First-principles data

r²SCANh run on monoclinic Pb3(PO4)2 (C2/c) finished: energy to release solid PbO = 0.79 eV per formula unit of PbO